DFT results

r2SCAN meta-GGA gives monoclinic Ta₂Nb₄C₃P₃ (space group C2/c) an energy above the ground-state hull of 31 meV per atom, a cohesive energy of 7.10 eV atom⁻¹, a DOS(EF) of 0.32 per eV per atom, a Sommerfeld parameter γ from the bare DOS at EF of 9.0 mJ/(mol K²), a ρ_calc of 8.77 g/cm3 and a formation energy per atom including spin-orbit coupling of -0.873 eV atom⁻¹.